First-principles data

Ag2WS4 in P-42m, at 300 K
functional: r2SCAN+rVV10
wavenumber below which modes carry 50% of the heat in a polycrystal with 100 nm grains: 31 cm-1
wavenumber below which modes carry 90% of the heat in a polycrystal with 100 nm grains: 94 cm-1

MgGaAlTe2Se2 in C2, monoclinic, at 600 K
functional: r2SCAN+rVV10
wavenumber below which modes carry 50% of the heat in a polycrystal with 100 nm grains: 42 cm-1
wavenumber below which modes carry 90% of the heat in a polycrystal with 100 nm grains: 90 cm-1